Simulation summary

With DFT (r2SCAN), we obtain for Na2Rh3O6 (C2/m) an electrons per atom (filled shells, Rh 4d) of 7.2, a band centre from the Fermi level (filled shells, Rh 4d) of -2.62 eV, an electrons per atom (filled shells, O 2p) of 4.9 and a band centre from the Fermi level (filled shells, O 2p) of -4.28 eV.

With DFT (r2SCAN), we obtain for GeO2 (I-4m2) an electrons per atom (filled shells, Ge 4s) of 0.5, a band centre from the valence band top (filled shells, Ge 4s) of -7.04 eV, an electrons per atom (filled shells, Ge 4p) of 0.9, a band centre from the valence band top (filled shells, Ge 4p) of -3.56 eV, an electrons per atom (filled shells, O 2p) of 5.0 and a band centre from the valence band top (filled shells, O 2p) of -1.74 eV.